First-principles data

(1 0 1) AuIn₈ surface in I4/mmm, 8.2 Å thin film by MS-B86bl (remark: doubtful: it includes the strain energy of another functional's geometry) -> surface energy per unit area 0.31 J/m2
(1 0 2) Fe₄CoSiB₂ surface in I4/mcm by DFT (r2SCAN) -> surface energy per unit area 2.20 J/m2
(1 1 0) VW₂O₈ surface in C2/m by r2SCAN+rVV10 (remark: perhaps lowered by a distortion) -> surface energy per unit area 0.43 J/m2
Zn6VO4(PO4)3 in P1, (011) surface by DFT (r2SCAN) -> surface energy per unit area 0.64 J/m2
(5 1 -1) NbW₂Mo₈ surface in C2/m by DFT (r2SCAN) -> surface energy per unit area 3.09 J/m2
(2 0 -1) Ga₄TiO₈ surface in C2/m, outermost layer O, subsurface Ga by DFT (r2SCAN) -> surface energy per unit area 0.86 J/m2
(01-15) Rb₃Au₃Sb₂ surface in R-3m, outermost layer half a plane of Au, subsurface Sb by r2SCAN+rVV10 -> surface energy per unit area 0.50 J/m2
(0 1 0) double perovskite Sr₂InOsO₆ surface, outermost layer O, subsurface O by DFT (r2SCAN) -> surface energy per unit area 1.31 J/m2
(1 1 1) BaCrS₂ surface in P4/nmm by DFT (r2SCAN) -> surface energy per unit area 0.57 J/m2
CsSbF₄ (cesium tetrafluoroantimonate(III)) in Pbam, (1 1 0) face, outermost layer Cs, subsurface F by DFT (r2SCAN) -> surface energy per unit area 0.21 J/m2
mitscherlichite (K₂CuCl₄·2H₂O), (1 0 1) face, outermost layer H, subsurface Cl by DFT (r2SCAN) -> surface energy per unit area 0.20 J/m2
InAl2As3 in Pmn21, (010) surface, 12.4 Å film by PBEsol+D3 (remark: doubtful: it includes the strain energy of another functional's geometry) -> surface energy per unit area 0.74 J/m2
(1 0 0) La₂AlGe₂ surface in C2/c by r2SCAN+rVV10 -> surface energy per unit area 0.97 J/m2
MgIn2GeN4 in I-42m, (102) surface by DFT (r2SCAN) -> surface energy per unit area 1.73 J/m2
(1 0 2) Li₂BeSiC₂ surface in I-42d by DFT (r2SCAN) -> surface energy per unit area 1.49 J/m2
(1 0 0) Cu₁₂Al surface in Im-3 by DFT (r2SCAN) -> surface energy per unit area 1.62 J/m2